Computed values

* Ge5Si3 (Cm, monoclinic), -1% biaxial strain in the (010) plane: hybrid DFT (HSE06) distance from Si to its farthest first-shell neighbor 2.407 angstrom, εzz (z normal to the (010) plane) 0.455 %